Calculated properties

Q: What does r²SCAN+rVV10 give for Hg2Cr2O8·H2O in C2/c?
A: The computed smallest direct band-gap energy Eg,dir is 2.42 eV and the computed band gap with SOC is 2.33 eV.

Task: estimate the r²SCAN result for a (11-22)-oriented surface of Ga1 La1 O6 Te1 in P312.
Answer: E_surf 1.18 J m-2

Task: estimate the r²SCAN result for F6 Ni1 Ta1 in P4/mmm (P4/mmm ordering, 67% unlike pairs).
Answer: mean density of states in a window of roughly ±0.4 eV centred on EF 0.338 states/eV per atom, electron spin polarization in an energy window around EF -2.14 % and max. atomic spin moment ms 1.759 μB

Q: What does r²SCAN give for MgBe2ZnS4 in P-42m (+2% biaxial strain in the (001) plane, other dimensions held) (remark: without LO-TO splitting)?
A: The maximum zone-center phonon frequency (no LO-TO splitting) is 531 cm-1.

Task: estimate the r²SCAN result for As1 Au1 O4 in C2/c.
Answer: average energy of the polar longitudinal-optic modes 69 meV

Task: estimate the r²SCAN result for ordered RhIn0.25Ga0.75 in I4/mmm.
Answer: volume 14.3 Å³ per atom

Task: estimate the r²SCAN+rVV10 result for C3H6NO5PZn in P2_1/c.
Answer: electron effective mass for density of states calculations 2.7 m_0, CB effective density of states at 300 K 1.1e+20 per cm³, energy separation to the next conduction band 0.01 eV, mh 4.9 m_0, hole density-of-states effective mass 6.4 m_0 and NV (300 K) 4e+20 per cm³

Q: What does r²SCAN give for a Va_Ir⁰ center in Al1 Ce1 Ir1 in Pnma (at the Ir-rich extreme)?
A: The defect formation energy is 2.75 eV.